Simulation summary

With r2SCAN, we obtain for Cs3KOs2O8 (P-3m1) an energy above hull of 20 meV/atom, a cohesive energy of 4.52 eV/atom, a density of 5.20 g/cm³ and a formation energy with spin-orbit coupling of -1.532 eV/atom.
Calculations on Nb₂Zn₃Ga₃ intermetallic (Pmmm) with r2SCAN yield an absorption of a small sphere in water (400 to 700 nm) of 11 μm²/μm³ and an absorption of a small sphere in water (700 to 1350 nm) of 7.6 μm²/μm³.
With r2SCAN, we obtain for PdCu₄Zn₅ intermetallic (P4/mmm) an elastic constant (C11) of 143 GPa, an elastic constant (C12) of 138 GPa, an elastic constant (C13) of 135 GPa, an elastic constant (C33) of 149 GPa, an elastic constant (C44) of 94.2 GPa and an elastic constant (C66) of 94.4 GPa.
With r2SCAN+rVV10, we obtain for CdIn2S4 (I-4) a density of 4.38 g/cm³, an energy above competing phases of 59 meV/atom and a cohesive energy of 3.46 eV/atom. In the lab, CdIn2S4 (spinel, Fd-3m) shows a density of 4.934 g/cm³ (calculated from X-ray cell).
Calculations on Ti2Pt3Cu2 (C2/m) with r2SCAN yield a mean Bader charge (Ti) of 1.61 e, a mean Bader charge (Pt) of -1.07 e and a mean Bader charge (Cu) of 0.00 e.
Calculations on CrPt₆In intermetallic (P4/mmm) with r2SCAN yield a volume of 15.5 Å³ per atom.
With PBEsol, we obtain for lead lanthanum titanium oxide (PbLa₂TiO₆) (P2₁/c) a hole mass (harmonic mean over directions) of 0.839 m_e.
Calculations on manganese platinum telluride (MnPt₂Te₆) (C2/m) with HSE06 yield a calculated band gap of 0.00 eV.
With SCAN, we obtain for Cd2 Pb3 Se1 Te4 (R-3m) a calculated smallest direct gap of 0.926 eV.
With HSE06, we obtain for Hf4 S1 Te1 (P-6m2) (ordered P-6m2 structure with 50% unlike-atom pairs) (remark: doubtful: it includes the strain energy of another functional's geometry) an energy relative to the P-6m2 order with 0% unlike pairs of 45.34 meV/atom.
With r2SCAN, we obtain for Ni₁₄RuCu intermetallic (Amm2) a net moment of 0.71 μB per atom.
With r2SCAN+rVV10, we obtain for Rb1 Sb2 Se4 (P-1) an elastic constant (C44) of 22.1 GPa, an elastic constant (C55) of 11.0 GPa, an elastic constant (C66) of 12.9 GPa, an elastic constant (C14) of -0.7 GPa, an elastic constant (C15) of -1.9 GPa and an elastic constant (C16) of 9.4 GPa.
With r2SCAN, we obtain for a neutral missing S atom (v_S) in silver chromium sulfide (AgCrS₂) (R3m) (3a site (0, 0, 0.42), S-rich conditions) a defect formation energy of 2.65 eV.
Calculations on MnRhSn intermetallic (P6₃/mmc) with r2SCAN yield a reflectance (450 nm) of 42 %, a reflectance (550 nm) of 48 %, a reflectance (633 nm) of 52 % and a reflectance (650 nm) of 53 %.
Calculations on the Al₂O₃–largely disordered Ni₃Sr interface, with 7 O/nm² at the interface with r2SCAN (remark: a learned potential made the glass) yield a work function of the parted electrode of 2.709 eV.
With r2SCAN, we obtain for lanthanum technetium oxide (LaTcO₅) (Cmcm) a bulk modulus of 49 GPa.